TiSHCl (#160), (0001)-plane biaxial strain: +0.8%; r2SCAN+D3(BJ); calculated band gap: 1.42 eV
Y6CrO12 (R-3); r2SCAN shifted to the HSE06 gap; refractive index at 589 nm (across c): 2.89; refractive index at 589 nm (along c): 2.61
lithium monophosphide (#14); r2SCAN; shear modulus: 28.8 GPa; Young's modulus: 70.4 GPa; Poisson ratio: 0.22; density: 2.01 g/cm³; hydrostatic bulk modulus: 42.3 GPa; universal anisotropy index: 0.13 [measured: density = 2.022 g/cm³ (LiAs type, single crystal, X-ray density, X-ray diffraction)]
K2TeCl4Br2 (I4/mmm); WC; calculated smallest direct gap: 2.555 eV